Rb4Ca3Br10 (space group I4/mmm) / r2SCAN+rVV10 / energy of formation: -2.16 eV/atom